## V$_{5}$Mo$_{5}$Cr$_{2}$ in No. 12
DFT-r2SCAN results
energy above hull: 70 meV/atom
cohesive energy: 4.91 eV/atom
states at Fermi level: 0.64 per eV per atom
unenhanced Sommerfeld coefficient: 18.2 mJ/(mol K²)
density: 8.33 g/cm³